## orthorhombic MgGeN2(210) surface (#33)
r2SCAN+rVV10 results
remark: may be polar
surface energy: 2.23 J/m2

## monoclinic SnV4O12 (#5), p-type carriers
HSE06 + spin-orbit coupling results
remark: The holes are so heavy that they may hop rather than move in bands, which the calculation assumes
Seebeck coefficient at 900 K (doping 1e+18 per cm³): 850 μV/K
Seebeck coefficient at 900 K (doping 1e+19 per cm³): 651 μV/K
Seebeck coefficient at 900 K (doping 1e+20 per cm³): 453 μV/K
Seebeck coefficient at 900 K (doping 1e+21 per cm³): 258 μV/K

## Pd3Au12In (P4/mmm), neutral In-on-Pd antisite (site 1 of 2), 32-atom cell
PBEsol results
density of states within about 0.4 eV of the Fermi level: 0.349 states/eV per atom

## monoclinic MgCoP4O12 (#15), calculated at 300 K
r2SCAN+U results
cubic forces at classical thermal displacements percent of harmonic: 13

## monoclinic La2WO4(TeO3)2 (#15)
r2SCAN results
formation energy: -2.44 eV/atom

## orthorhombic ThTeF2 (#59), uniaxially strained by -0.8% along [001]
PET-OMat-S (machine-learned potential) results
remark: without LO-TO splitting
highest zone-center phonon: 366 cm-1

## Mg5Se4S (Immm)
G0W0 with spin-orbit coupling results
calculated band gap: 3.56 eV

## orthorhombic CdGaON (#29)
HSE06 results
calculated least direct gap: 1.68 eV
calculated band gap with spin-orbit coupling: 1.68 eV

## triclinic Ag2PdRuF8 (#2)
r2SCAN results
electron density of states mass: 27 m_e
effective density of conduction states at 300 K: 3.5e+21 per cm³
distance to the next conduction band of its spin: 0.19 eV
hole mass: 9.8 m_e
hole density of states mass: 13 m_e
effective density of valence states at 300 K: 1.1e+21 per cm³

## Mg2SnGeP4 (I-4), at 600 K
r2SCAN results
frequency below which heat is carried in 100 nm grains (50%): 66 cm-1
frequency below which heat is carried in 100 nm grains (90%): 167 cm-1

## tetragonal TiRu2Pt2Al3 (#99)
MACE-MPA-0 (machine-learned potential) results
lowest optical phonon at the zone centre (negative if imaginary): 62.50 cm⁻¹

## monoclinic K3NaCr2O8
r2SCAN results
rms displacement along one axis at 298 K (K): 0.147 Å
rms displacement along one axis at 298 K (Na): 0.119 Å
rms displacement along one axis at 298 K (Cr): 0.103 Å
rms displacement along one axis at 298 K (O): 0.160 Å